Calculations on mullite-type NdMn$_2$O$_5$ with r²SCAN+U yield a Curie Weiss temperature without 4f moments of 28 K.